Simulation summary

Formula	Symmetry	System	Method	γ [mJ/(mol K²)]
Hf4PtPd	P4/mmm, tetragonal	-	PBEsol+DMFT	7.878
Ti2VSSe5	P3m1, trigonal	lattice fixed to that of Hf2VSSe5	PBEsol+DMFT	65.574
ZrTiZn4	F-43m, cubic	-	PBEsol+DMFT	37.158
Gd3TiO	P-4m2, tetragonal	lattice fixed to that of Gd3ZrO	PBEsol+DMFT	13.325
Ru4Al3Ge3	Cmmm, orthorhombic	-	PBEsol+DMFT	22.54
Sc6CoSe2	P-62m, hexagonal	-	PBEsol+DMFT	32.787
CdTiGa2	P4/mmm, tetragonal	-	PBEsol+DMFT	3.824
ZrVSe4	P2/m, monoclinic	two-dimensional (2D) nanosheet, 1-layer slab	PBEsol+DMFT	26.352